Q: What does r2SCAN+rVV10 shifted to the HSE06 gap give for Cl1 H3 K4 (space group No. 65)?
A: The photon energy at which the direct absorption coefficient reaches 1 μm⁻¹ is 4.77 eV, the calculated E_onset − Eg is 0.02 eV, the photon energy at which the direct absorption coefficient reaches 10 μm⁻¹ is 5.04 eV, the direct absorption coefficient at 589 nm is 0.00 per μm and the ideal PCE at 0.5 μm absorber thickness (direct transitions only) is 0.0 %.

Q: What does r2SCAN+U shifted to the HSE06 gap give for Li3Mn4O8 (space group C2/m)?
A: The photon energy at which the direct absorption coefficient reaches 1 μm⁻¹ is 3.05 eV, the calculated E_onset − Eg is 0.41 eV, the photon energy at which the direct absorption coefficient reaches 10 μm⁻¹ is 4.47 eV, the direct absorption coefficient at 589 nm is 0.00 per μm and the ideal PCE at 0.5 μm absorber thickness (direct transitions only) is 3.5 %.

Q: What does r2SCAN shifted to the HSE06 gap give for Ba3 Ca1 O9 Ti1 W1 (space group No. 186)?
A: The photon energy at which the direct absorption coefficient reaches 1 μm⁻¹ is 4.64 eV, the calculated E_onset − Eg is 0.22 eV, the photon energy at which the direct absorption coefficient reaches 10 μm⁻¹ is 5.05 eV, the direct absorption coefficient at 589 nm is 0.00 per μm and the ideal PCE at 0.5 μm absorber thickness (direct transitions only) is 0.0 %.

Q: What does r2SCAN shifted to the HSE06 gap give for lithium indium diphosphate (LiInP₂O₇) (space group No. 4)?
A: The photon energy at which the direct absorption coefficient reaches 1 μm⁻¹ is 6.94 eV, the calculated E_onset − Eg is 0.73 eV, the photon energy at which the direct absorption coefficient reaches 10 μm⁻¹ is 7.62 eV, the direct absorption coefficient at 589 nm is 0.00 per μm and the ideal PCE at 0.5 μm absorber thickness (direct transitions only) is 0.0 %.

Task: estimate the r2SCAN shifted to the HSE06 gap result for Nb1 O4 Pb1 Rb1 (space group No. 11).
Answer: photon energy at which the direct absorption coefficient reaches 1 μm⁻¹ 4.70 eV, calculated E_onset − Eg 0.08 eV, photon energy at which the direct absorption coefficient reaches 10 μm⁻¹ 5.27 eV, direct absorption coefficient at 589 nm 0.00 per μm and ideal PCE at 0.5 μm absorber thickness (direct transitions only) 0.0 %

Q: What does r2SCAN shifted to the HSE06 gap give for Na2ZnSi2O6 (space group C2/c)?
A: The photon energy at which the direct absorption coefficient reaches 1 μm⁻¹ is 5.84 eV, the calculated E_onset − Eg is 0.31 eV, the photon energy at which the direct absorption coefficient reaches 10 μm⁻¹ is 7.07 eV, the direct absorption coefficient at 589 nm is 0.00 per μm and the ideal PCE at 0.5 μm absorber thickness (direct transitions only) is 0.0 %.

Q: What does r2SCAN+rVV10 shifted to the HSE06 gap give for Ca3 S7 Sn2 (space group No. 46)?
A: The photon energy at which the direct absorption coefficient reaches 1 μm⁻¹ is 3.22 eV, the calculated E_onset − Eg is 0.09 eV, the photon energy at which the direct absorption coefficient reaches 10 μm⁻¹ is 3.34 eV, the direct absorption coefficient at 589 nm is 0.00 per μm and the ideal PCE at 0.5 μm absorber thickness (direct transitions only) is 2.8 %.

Task: estimate the r2SCAN shifted to the HSE06 gap result for Cu1 F6 Hg1 Sr1 (space group No. 5).
Answer: photon energy at which the direct absorption coefficient reaches 1 μm⁻¹ 4.30 eV, calculated E_onset − Eg 0.05 eV, photon energy at which the direct absorption coefficient reaches 10 μm⁻¹ 7.13 eV, direct absorption coefficient at 589 nm 0.00 per μm and ideal PCE at 0.5 μm absorber thickness (direct transitions only) 0.0 %

Task: estimate the r2SCAN+rVV10 shifted to the HSE06 gap result for F7 Sb2 (space group No. 11).
Answer: photon energy at which the direct absorption coefficient reaches 1 μm⁻¹ 5.49 eV, calculated E_onset − Eg 0.14 eV, photon energy at which the direct absorption coefficient reaches 10 μm⁻¹ 5.67 eV, direct absorption coefficient at 589 nm 0.00 per μm and ideal PCE at 0.5 μm absorber thickness (direct transitions only) 0.0 %

Task: estimate the r2SCAN+U shifted to the HSE06 gap result for Ba1 Co3 O14 P4 (space group No. 14).
Answer: photon energy at which the direct absorption coefficient reaches 1 μm⁻¹ 4.92 eV, calculated E_onset − Eg 0.08 eV, photon energy at which the direct absorption coefficient reaches 10 μm⁻¹ 6.87 eV, direct absorption coefficient at 589 nm 0.00 per μm and ideal PCE at 0.5 μm absorber thickness (direct transitions only) 0.0 %

Q: What does r2SCAN+U shifted to the HSE06 gap give for B2 Fe2 O7 Sr1 (space group No. 155)?
A: The photon energy at which the direct absorption coefficient reaches 1 μm⁻¹ is 4.57 eV, the calculated E_onset − Eg is 0.01 eV, the photon energy at which the direct absorption coefficient reaches 10 μm⁻¹ is 4.72 eV, the direct absorption coefficient at 589 nm is 0.00 per μm and the ideal PCE at 0.5 μm absorber thickness (direct transitions only) is 0.0 %.

Task: estimate the r2SCAN shifted to the HSE06 gap result for Hf2 Na6 O7 (space group No. 2).
Answer: photon energy at which the direct absorption coefficient reaches 1 μm⁻¹ 4.58 eV, calculated E_onset − Eg 0.08 eV, photon energy at which the direct absorption coefficient reaches 10 μm⁻¹ 5.21 eV, direct absorption coefficient at 589 nm 0.00 per μm and ideal PCE at 0.5 μm absorber thickness (direct transitions only) 0.0 %

Task: estimate the r2SCAN+U shifted to the HSE06 gap result for KMnF4·H2O (space group C2/c).
Answer: photon energy at which the direct absorption coefficient reaches 1 μm⁻¹ 3.88 eV, calculated E_onset − Eg 0.15 eV, photon energy at which the direct absorption coefficient reaches 10 μm⁻¹ 6.58 eV, direct absorption coefficient at 589 nm 0.00 per μm and ideal PCE at 0.5 μm absorber thickness (direct transitions only) 0.1 %

Task: estimate the r2SCAN+rVV10 shifted to the HSE06 gap result for Ag4 Cl6 Pb1 (space group No. 8).
Answer: photon energy at which the direct absorption coefficient reaches 1 μm⁻¹ 3.26 eV, calculated E_onset − Eg 0.47 eV, photon energy at which the direct absorption coefficient reaches 10 μm⁻¹ 4.40 eV, direct absorption coefficient at 589 nm 0.00 per μm and ideal PCE at 0.5 μm absorber thickness (direct transitions only) 2.5 %

Task: estimate the r2SCAN shifted to the HSE06 gap result for K3AuO2 (space group P42/mnm).
Answer: photon energy at which the direct absorption coefficient reaches 1 μm⁻¹ 3.65 eV, calculated E_onset − Eg 0.09 eV, photon energy at which the direct absorption coefficient reaches 10 μm⁻¹ 3.82 eV, direct absorption coefficient at 589 nm 0.00 per μm and ideal PCE at 0.5 μm absorber thickness (direct transitions only) 0.7 %

Task: estimate the r2SCAN+rVV10 shifted to the HSE06 gap result for Br2 Cl1 Cu1 K2 (space group No. 63).
Answer: photon energy at which the direct absorption coefficient reaches 1 μm⁻¹ 3.94 eV, calculated E_onset − Eg 0.69 eV, photon energy at which the direct absorption coefficient reaches 10 μm⁻¹ 5.18 eV, direct absorption coefficient at 589 nm 0.00 per μm and ideal PCE at 0.5 μm absorber thickness (direct transitions only) 0.6 %

Task: estimate the r2SCAN+U shifted to the HSE06 gap result for H1 Mn2 O4 (space group No. 26).
Answer: photon energy at which the direct absorption coefficient reaches 1 μm⁻¹ 3.23 eV, calculated E_onset − Eg 0.24 eV, photon energy at which the direct absorption coefficient reaches 10 μm⁻¹ 3.75 eV, direct absorption coefficient at 589 nm 0.00 per μm and ideal PCE at 0.5 μm absorber thickness (direct transitions only) 2.4 %

Task: estimate the r2SCAN+rVV10 shifted to the HSE06 gap result for Br8 Ca1 Ga2 Hg1 (space group No. 148).
Answer: photon energy at which the direct absorption coefficient reaches 1 μm⁻¹ 3.03 eV, calculated E_onset − Eg 0.15 eV, photon energy at which the direct absorption coefficient reaches 10 μm⁻¹ 4.91 eV, direct absorption coefficient at 589 nm 0.00 per μm and ideal PCE at 0.5 μm absorber thickness (direct transitions only) 2.7 %

Task: estimate the r2SCAN shifted to the HSE06 gap result for Cl2 O6 Pb3 Se2 (space group No. 15).
Answer: photon energy at which the direct absorption coefficient reaches 1 μm⁻¹ 4.22 eV, calculated E_onset − Eg 0.12 eV, photon energy at which the direct absorption coefficient reaches 10 μm⁻¹ 4.78 eV, direct absorption coefficient at 589 nm 0.00 per μm and ideal PCE at 0.5 μm absorber thickness (direct transitions only) 0.0 %

Task: estimate the r2SCAN shifted to the HSE06 gap result for LiScW2O8 (space group C2/c).
Answer: photon energy at which the direct absorption coefficient reaches 1 μm⁻¹ 5.06 eV, calculated E_onset − Eg 0.15 eV, photon energy at which the direct absorption coefficient reaches 10 μm⁻¹ 5.14 eV, direct absorption coefficient at 589 nm 0.00 per μm and ideal PCE at 0.5 μm absorber thickness (direct transitions only) 0.0 %

Task: estimate the r2SCAN shifted to the HSE06 gap result for SrSn2F6 (space group C2/c).
Answer: photon energy at which the direct absorption coefficient reaches 1 μm⁻¹ 4.61 eV, calculated E_onset − Eg 0.11 eV, photon energy at which the direct absorption coefficient reaches 10 μm⁻¹ 4.79 eV, direct absorption coefficient at 589 nm 0.00 per μm and ideal PCE at 0.5 μm absorber thickness (direct transitions only) 0.0 %

Task: estimate the r2SCAN+rVV10 shifted to the HSE06 gap result for C10H18N2O8Zn (space group P21/c).
Answer: photon energy at which the direct absorption coefficient reaches 1 μm⁻¹ 4.74 eV, calculated E_onset − Eg 0.14 eV, photon energy at which the direct absorption coefficient reaches 10 μm⁻¹ 5.05 eV, direct absorption coefficient at 589 nm 0.00 per μm and ideal PCE at 0.5 μm absorber thickness (direct transitions only) 0.0 %

Task: estimate the r2SCAN shifted to the HSE06 gap result for Nd2Ta2O7Cl2 (space group C2/m) (remark: 4f levels left out).
Answer: photon energy at which the direct absorption coefficient reaches 1 μm⁻¹ 4.78 eV, calculated E_onset − Eg 0.11 eV, photon energy at which the direct absorption coefficient reaches 10 μm⁻¹ 5.56 eV, direct absorption coefficient at 589 nm 0.00 per μm and ideal PCE at 0.5 μm absorber thickness (direct transitions only) 0.0 %

Q: What does r2SCAN shifted to the HSE06 gap + spin-orbit coupling give for β-Pb3(PO4)2 (space group R-3m)?
A: The photon energy at which the direct absorption coefficient reaches 1 μm⁻¹ is 4.30 eV, the calculated E_onset − Eg is 0.19 eV, the photon energy at which the direct absorption coefficient reaches 10 μm⁻¹ is 5.02 eV, the direct absorption coefficient at 589 nm is 0.00 per μm and the ideal PCE at 0.5 μm absorber thickness (direct transitions only) is 0.0 %.